{"compound": "CeMg8Zn", "space_group": "C2/m", "method": "DFT (r2SCAN)", "remark": "the magnetic order is undecided", "largest atomic moment [μB]": 0.76, "magnetisation [T]": 0.05, "size of the spin polarisation at Fermi level [%]": 19}
{"compound": "LiRuWO₆", "space_group": "No. 113", "method": "r²SCAN+U", "theoretical band gap [eV]": 0.30}
{"compound": "SnO with K impurities at 10^17 cm⁻³, grown at 300 °C under conditions corresponding to 1 on a scale from anion-poor (0) to anion-rich (1)", "method": "VASP (PBEsol with hybrid band edges)", "log10 of the holes per cm³": 17.00}
{"compound": "B2 CaCd", "space_group": "No. 221", "method": "DFT (PBEsol)", "Drude plasma energy (mean over directions) [eV]": 6.151, "resistivity times mean free path, ρλ (mean over directions) [10⁻¹⁶ Ω m²]": 10.62, "Poisson's ratio (Hill average)": 0.252, "longitudinal speed of sound in a polycrystal [km/s]": 3.686, "transverse speed of sound in a polycrystal [km/s]": 2.123, "elastic Debye temperature [K]": 234.5}
{"compound": "ScYN₂", "space_group": "No. 160", "method": "DFT (PBE)", "lowest optical phonon at the zone centre (negative if imaginary) [cm⁻¹]": 114.9}
{"compound": "LiMn₂CrO₆", "space_group": "No. 146", "method": "DFT (PBE)", "largest atomic moment [μB]": 2.41, "magnetisation [T]": 0.00, "lead of parallel spins over the best other order [meV per magnetic atom]": -41}
{"compound": "Sm₂Co₉Ga₈", "space_group": "No. 166", "method": "DFT (r2SCAN)", "remark": "4f moments left out", "largest atomic moment [μB]": 1.75, "magnetisation [T]": 0.00, "size of the spin polarisation at Fermi level [%]": 0.0, "lead of parallel spins over the best other order [meV per magnetic atom]": -8}
{"compound": "W₂SSe₃", "space_group": "No. 156", "method": "HSE06@PBE", "theoretical band gap [eV]": 1.35}